crystal & symmetry & method & result \\
\hline
ordered Hf0.5Zr0.5Se3 & P-1, No. 2 & r²SCAN+D3(BJ) & volume of the conventional unit cell 380.3 Å³; number of atoms in the cell 16 \\
AuIn3Rh4 & P4/mmm, No. 123 & BEEF-vdW & volume of the conventional unit cell (Z = 1) 136.4 Å³ \\
Hg2MgS4Se2Zn3 & Pm, No. 6 & MACE-MPA-0+D3(BJ) (machine-learned potential) & volume of the conventional unit cell 275.9 Å³; number of atoms in the cell 12 \\
As4In5N & Cm, No. 8 & DFT (PBE) & volume of the conventional unit cell 526.0 Å³; number of atoms in the cell 20 \\
Ge2LaNi2 & I4/mmm, No. 139 & r²SCAN+rVV10 & volume of the conventional unit cell 171.2 Å³; number of formula units Z 2 \\
lanthanum nickel borocarbide (LaNi2B2C) & I4/mmm, No. 139 & DFT (PBE) & volume of the conventional unit cell 141.2 Å³; number of formula units Z 2 \\
nickel(II) metaphosphate (NiP2O6) & C2, No. 5 & DFT (PBE) & volume of the conventional unit cell (Z = 4) 1006 Å³ \\
AlNTi3 & P63/mmc, No. 194 & DFT (PBE) & volume of the conventional unit cell (Z = 2) 142.2 Å³ \\